Simulation summary

| Formula | Space group | System | Theory | Result |
|---|---|---|---|---|
| tetragonal Ta-Rh-Ir compound TaRhIr₂ | P4/mmm, no. 123 | - | r2SCAN | compression modulus 330 GPa |
| rhombohedral Ni₂GaSbO₆ | R3, no. 146 | at 600 K | r²SCAN+U | frequency at which the normalised accumulated lattice thermal conductivity for 100 nm crystallites reaches 50% 98 cm⁻¹; frequency at which the normalised accumulated lattice thermal conductivity for 100 nm crystallites reaches 90% 227 cm⁻¹ |
| Tl6SBr4 | P4/mnc | - | r²SCAN+rVV10 | V_zz at the S nucleus 1.40 ×10²¹ V/m²; asymmetry parameter of the electric field gradient at S 0.00; unsigned quadrupole coupling constant (QCC) of S 2.35 MHz; highest ν_NQR(S) 1.17 MHz; V_zz at the Br nucleus 2.83 ×10²¹ V/m²; asymmetry parameter of the electric field gradient at Br 0.77 |
| tetragonal Zr-Ni-In-Bi compound Zr₂Ni₂InBi | I4̄2d, no. 122 | - | r2SCAN | electron DOS mass m_de 1.6 m0; N_c at 300 K 5.1e+19 cm^-3; energy difference between the first and second conduction bands 0.00 eV; m_h* 1.0 m0; hole DOS effective mass 3.1 m0; hole effective density of states (Nv) at 300 K 1.4e+20 cm^-3 |
| β-Ga₂O₃ | C2/m, no. 12 | silicon–zirconium defect pair (Si(Ga)–Zr(Ga)) | r2SCAN | complex binding energy (energy released on pairing) for Si(Ga)⁺¹ + Zr(Ga)⁺¹ ⇌ (Si(Ga)-Zr(Ga))⁺² -0.23 eV |
| monoclinic Ti-Au-Sn compound Ti₈AuSn₂ | C2/m, no. 12 | - | r2SCAN | (ρλ)_max (worst transport axis) 53.0 ×10⁻¹⁶ Ω m² |
| hexagonal Ba₂LiAuAs₂ (barium lithium gold arsenide) | P6̄m2, no. 187 | -1% biaxial strain in the (10-10) plane | r²SCAN+rVV10 | atomic volume 27 Å³/atom |
| monoclinic C₁₄H₉ClN₂ | P2₁, no. 4 | - | r²SCAN+rVV10 | atomic volume 10 Å³/atom |